First-principles data

SrAgNpTe3 (space group P21/m); r2SCAN+rVV10; E_coh 4.20 eV per atom; density 6.92 g/cc; E_form (SOC) -1.234 eV per atom
CaLa6Y5 (space group C2/m); r²SCAN; E_coh 3.82 eV per atom; density 5.03 g/cc
K2SrPaTe4 (space group P2/m); r2SCAN+rVV10; E_coh 4.03 eV per atom; density 5.00 g/cc; E_form (SOC) -1.439 eV per atom
Ba6PtP2 (space group C2/m); r2SCAN+rVV10; E_coh 3.83 eV per atom; density 4.14 g/cc; E_form (SOC) -0.866 eV per atom
Na2AgPO4 (space group I-42m); AFQMC; E_coh 4.437 eV per atom
Li6PO5F (space group F-43m); AFQMC; E_coh 4.613 eV per atom
LaBiSe (space group P4/nmm); r2SCAN+rVV10; E_coh 4.84 eV per atom; density 8.07 g/cc; E_form (SOC) -1.670 eV per atom